Simulation summary

r²SCAN gives ordered ZnTe0.25Se0.75 [#160] a volume of the conventional unit cell (hexagonal axes) of 579.6 Å³, a number of atoms in the cell of 24 and a volume per atom of 24.15 Å³.
r²SCAN+rVV10 predicts that K5AuI2Br2 [#8] has a volume of the conventional unit cell (20 atoms) of 764.9 Å³.
r²SCANh predicts that Pb24HfTi7O40 [P1] has a volume of the conventional unit cell of 1310 Å³ and a number of formula units Z of 1.
EAM (force field) predicts that TiW [#65] has a volume of the conventional unit cell of 67.16 Å³, a number of atoms in the cell of 4 and a volume per atom of 16.79 Å³.
HSE predicts that In2SbP [#115] has a volume of the conventional unit cell of 120.4 Å³, a number of formula units Z of 1 and a volume per atom of 30.11 Å³.
PET-OMat-S (machine-learned potential) predicts that NbW4Cr5 [#123] has a volume of the conventional unit cell (Z = 1) of 140.8 Å³.
GGA-PBEsol predicts that GaAl2Sb3 [#44] has a volume of the conventional unit cell of 349.2 Å³, a number of atoms in the cell of 12 and a volume per atom of 29.10 Å³.
MACE-MPA-0 (machine-learned potential) gives Cs6OCl4 [R-3c] a volume of the conventional unit cell (hexagonal axes, Z = 6) of 2692 Å³.
r²SCAN gives CdZn4O5 [#139] a volume of the conventional unit cell of 210.1 Å³, a number of formula units Z of 2 and a volume per atom of 10.50 Å³.
MACE-MPA-0 (machine-learned potential) predicts that TiGe [#194] has a volume of the conventional unit cell (4 atoms) of 86.71 Å³ and a volume per atom of 21.68 Å³.
PET-MAD-S 1.6 (machine-learned potential) predicts that Ga3AlBP5 [#160] has a volume of the conventional unit cell (hexagonal axes, Z = 3) of 556.1 Å³ and a volume per atom of 18.54 Å³.
rVV10 gives TiS2 [#166] a volume of the conventional unit cell (hexagonal axes, Z = 3) of 181.6 Å³.
r²SCAN predicts that ScMn2Al5 [#139] has a volume of the conventional unit cell of 247.8 Å³ and a number of atoms in the cell of 16.
GGA-PBEsol predicts that Pt6Au5Zn [#187] has a volume of the conventional unit cell (Z = 1) of 188.2 Å³.
r²SCAN predicts that TaFeB [#189] has a volume of the conventional unit cell (9 atoms) of 98.73 Å³.
LDA predicts that CaZnSi [#194] has a volume of the conventional unit cell of 117.6 Å³ and a number of atoms in the cell of 6.